Computed values

B3CCo16Y4 (P-6m2) was studied in DFT-r2SCAN, where its magnetization M equals 0.72 μB per atom.
Within DFT-r2SCAN, Gd2O15W4 (P21/c) (at 300 K) is found to have a cubic anharmonic force as a percentage of the harmonic force at classical thermal displacements of 14.
Within DFT-HSE06, MgZnW2N4 (P-3m1) is found to have a calculated energy gap of 1.24 eV.
Cl migration by the vacancy mechanism in SnO2 (P42/mnm) (rutile, on O's site, paired with a vacancy of O, charge +1) was studied in DFT-r2SCAN (remark: The lowest form has the vacancy as far from the guest as the definition allows, so they may repel, and be kept together only by the definition), where its energy barrier for migration along [0 0 1] equals 3.62 eV, its highest transition-state energy among solute hops equals 2.29 eV and its upper bound on the 3D migration barrier equals 3.68 eV.
PbPt6Ta (P4/mmm) was studied in PET-MAD-S 1.6 (machine-learned potential), where its elastic stiffness constant C44 equals 52.25 GPa, its Poisson's ratio (Voigt–Reuss–Hill average) equals 0.343, its longitudinal acoustic velocity (polycrystalline average) equals 3.648 km/s, its transverse elastic wave velocity in the polycrystal equals 1.785 km/s and its elastic Debye temperature θD equals 234.2 K.
Within DFT-r2SCAN, Au3Ge4La2Pt (P-4m2) is found to have a density of states at the Fermi level with spin-orbit coupling of 0.43 per eV per atom.
Within DFT-r2SCAN, Rh2Sr3 (Cmmm) is found to have a perceptual lightness L* of 74, a CIELAB a* of 1, a b* value of 1 and a C* value in CIELAB color space of 1.
Br3FLi4 (Pmn21) was studied in r2SCAN shifted to the HSE06 gap, where its static refractive index n(0) equals 1.66, its ε∞ equals 2.74, its index of refraction at 589 nm equals 1.68, its static electronic birefringence equals 0.012, its birefringence at 589 nm equals 0.013 and its reciprocal dispersive power equals 41.
Mn5O16Ti3 (Cm) was studied in r2SCAN+U, where its elastic constant C46 equals 4.3 GPa.
Within r2SCAN + SOC, BaMnMoO6 (P312) is found to have a magnetization due to electron spin of 0.27 T.
Within DFT-r2SCAN, F6KNaSn (Pna21) is found to have a ν of the strongest IR band of 556 cm-1, an integrated molar absorption coefficient of the strongest IR band of 231 km/mol, a sum of IR intensities of 1468 km/mol and a highest polar LO phonon frequency of 603 cm-1.
Within r2SCAN+rVV10, HfS6Zr2 (C2/m) is found to have an elastic constant C46 of 21.9 GPa.